Computed values

r²SCAN+U+rVV10 predicts that orthorhombic CrF₅ (chromium pentafluoride) (space group Pbcm) has a D_calc of 3.16 g/cm^3 and an energy above the lowest-energy combination of other phases of -29 meV/atom.

r2SCAN predicts that AlPO4 (space group P-6m2) has a D_calc of 2.24 g/cm^3, an energy above the lowest-energy combination of other phases of 733 meV/atom and an energy of cohesion of 5.18 eV atom⁻¹. In the lab, AlPO4 (berlinite, P3121) shows a density of 2.62 g/cm³ (calculated from X-ray cell).

r²SCAN+rVV10 predicts that Bi2IrO7 (space group P21/c) has a D_calc of 9.03 g/cm^3, an energy above the lowest-energy combination of other phases of 57 meV/atom, an energy of cohesion of 4.23 eV atom⁻¹ and a density of states at the Fermi level of 0.30 per eV per atom.

r2SCAN gives hexagonal PaRhSn (space group P-62m) a D_calc of 11.76 g/cm^3, an energy above the lowest-energy combination of other phases of -5 meV/atom, an energy of cohesion of 5.75 eV atom⁻¹ and a density of states at the Fermi level of 0.94 per eV per atom.

r2SCAN predicts that orthorhombic V₃Pd₆ZnCd₂ (space group Cmmm) (remark: doubtful: the cells may be in different spin or electronic states, so their differences needn't come from the stated change) has a D_calc of 9.844 g/cm^3, a nearest-neighbor distance averaged over all atoms of 2.707 Å, an a of 4.009 Å, a lattice parameter b of 12.06 Å, a c of 7.544 Å and an average distance from Zn to its 12 nearest neighbors of 2.814 Å.

r2SCAN gives orthorhombic YIrSi (space group Pnma) a D_calc of 9.56 g/cm^3, an energy above the lowest-energy combination of other phases of -23 meV/atom, an energy of cohesion of 6.45 eV atom⁻¹ and a density of states at the Fermi level of 0.33 per eV per atom.

r²SCAN+rVV10 predicts that monoclinic MgP₄ (magnesium tetraphosphide) (space group C2/c) has a D_calc of 2.53 g/cm^3 and an energy of cohesion of 3.61 eV atom⁻¹. Experimentally, MgP4 (CdP4 type, P21/c) has a density of 2.56 g/cm³ (powder, directly measured density).

r2SCAN predicts that LiNbO3-type gallium ferrite (space group R3c) has a D_calc of 5.85 g/cm^3, an energy above the lowest-energy combination of other phases of 41 meV/atom and an energy of cohesion of 5.05 eV atom⁻¹. When FeGaO3 (phase not stated) is measured, the density is 5.53 g/cm³ (Ga(2-x)Fe(x)O3 with x about 1, orthorhombic).